PBEsol gives MoPt2 [Immm] a lowest optical phonon at the zone centre (negative if imaginary) of 110.9 cm⁻¹, a mean linear thermal expansion coefficient at 300 K of 7.587 10⁻⁶/K, a mean Grüneisen parameter at 300 K of 2.587, a heat capacity at constant pressure at 300 K of 73.98 J/(mol K) and an entropy at 298.15 K of 105.57 J/(mol K).
PET-OMAD-S (machine-learned potential) gives ordered In0.75Ga0.25N [P-4m2] a lowest optical phonon at the zone centre (negative if imaginary) of 87.55 cm⁻¹, a mean linear thermal expansion coefficient at 300 K of 4.350 10⁻⁶/K, a mean Grüneisen parameter at 300 K of 0.823, a heat capacity at constant pressure at 300 K of 38.74 J/(mol K) and an entropy at 298.15 K of 43.36 J/(mol K).
PBEsol gives TlBiTe2 [R-3m] a lowest optical phonon at the zone centre (negative if imaginary) of 48.97 cm⁻¹, a mean linear thermal expansion coefficient at 300 K of 19.33 10⁻⁶/K, a mean Grüneisen parameter at 300 K of 1.655, a heat capacity at constant pressure at 300 K of 101.52 J/(mol K) and an entropy at 298.15 K of 218.32 J/(mol K).
PBEsol gives HfAu2In [Fm-3m] a lowest optical phonon at the zone centre (negative if imaginary) of 86.09 cm⁻¹, a mean linear thermal expansion coefficient at 300 K of 12.58 10⁻⁶/K, a mean Grüneisen parameter at 300 K of 2.556, a heat capacity at constant pressure at 300 K of 101.68 J/(mol K) and an entropy at 298.15 K of 196.32 J/(mol K).